Q: What does DFT-PBEsol give for WSTe in F-43m, #216?
A: The bulk modulus is 68 GPa.

Q: What does DFT-r2SCAN give for V3Tc2 in P4/mmm, #123?
A: The formation energy is -0.4 eV per atom.

Task: estimate the PBE+D3(BJ) result for Ga2TeSe in P3m1, #156 (biaxial ε∥ = +0.8%, (0001) plane) (remark: without LO-TO splitting).
Answer: highest zone-center phonon 290 cm⁻¹

Task: estimate the DFT (LDA) result for GeSnN2 in R-3m.
Answer: formation energy 0.3 eV per atom

Task: estimate the r²SCAN+rVV10 result for CsVBr3 in P63/mmc.
Answer: density 4.59 g/cm³ and cohesive energy 3.70 eV/atom

Q: What does DFT-r2SCAN give for Ag2MnSnS4 in Pmn21?
A: The density is 4.55 g/cm³, the energy above competing phases is 5 meV/atom and the cohesive energy is 3.53 eV/atom.
In the lab, it shows a density of 4.574 g/cm³ (agmantinite, orthorhombic, natural mineral, from X-ray cell).

Task: estimate the DFT-PBE result for antifluorite lithium sulphide (+4.5% shear, axes [110] and [001]).
Answer: energy relative to the unstrained cell 3.269 meV/atom and shear stress 1.500 GPa

Q: What does r²SCAN+rVV10 give for AcBiFe2O6 in Cm, #8?
A: The density is 8.51 g/cm³, the energy above competing phases is 5 meV/atom and the cohesive energy is 5.53 eV/atom.

Task: estimate the DFT-HSE06 result for CaSnTe2 in P4/nmm.
Answer: calculated least direct gap 0.90 eV

Q: What does DFT-r2SCAN give for MoP6 in Cmmm, #65?
A: The volume is 18 Å³ per atom.

Q: What does DFT-r2SCAN give for LiThRuSn in F-43m, #216?
A: The formation energy is -0.4 eV per atom.

Q: What does DFT-PBEsol give for Ti2CN in R3m (on the lattice of Hf2CN)?
A: The calculated band gap is 0.0 eV.

Task: estimate the r²SCAN+rVV10 result for caesium chromium triiodide in C2/c, #15.
Answer: magnetic moment 0.0 μB per atom

Q: What does r²SCAN+rVV10 give for beryllium arsenide in P42/nmc, #137?
A: The density is 3.99 g/cm³ and the cohesive energy is 3.73 eV/atom.

Q: What does MACE-MPA-0 (machine-learned potential) give for GdNiAl3 in I4mm, #107 (remark: without LO-TO splitting)?
A: The highest zone-center phonon is 348 cm⁻¹.

Q: What does r²SCAN, from the optical spectrum give for BaMg2 in P63/mmc?
A: The plasma energy of the free electrons is 2.92 eV.

Q: What does r²SCAN+rVV10 give for Ba2Eu2Sb2O in I4/mmm?
A: The density is 6.31 g/cm³, the energy above competing phases is -68 meV/atom, the cohesive energy is 4.42 eV/atom and the states at Fermi level is 0.10 per eV per atom.

Task: estimate the an optimally tuned hybrid (PBE-based, with a spin-orbit correction) result for 3R-copper(I) aluminate.
Answer: calculated excess of the least direct gap over the band gap, by the optimally tuned hybrid 0.42 eV

Task: estimate the DFT-HSE06 result for InGa4BiSb4 in I-4, #82.
Answer: calculated least direct gap 0.30 eV

Q: What does DFT-r2SCAN give for the (311) surface of Pt3Al in Fm-3m?
A: The work function is 5.3 eV.

Q: What does a relaxation time of 10 fs in r²SCAN with spin-orbit coupling give for SrMgBiH in P3m1, #156 (temperature: 600, doping: 20)?
A: The peak power factor with electrons at 600 K for 10 fs is 50.2 μW/(cm K²) and the peak power factor with holes at 600 K for 10 fs is 22.6 μW/(cm K²).

Task: estimate the phonons alone in r²SCAN, at 300 K result for IrPtCuBe in P4/nmm, #129.
Answer: mean free path of electrons at 300 K in r2SCAN 7.9 nm

Task: estimate the DFT-r2SCAN result for LaScNi4 in F-43m.
Answer: volume 15 Å³ per atom

Q: What does DFT-HSE06 give for Ba2LaF7 in P63/mmc, #194?
A: The calculated least direct gap is 8.22 eV.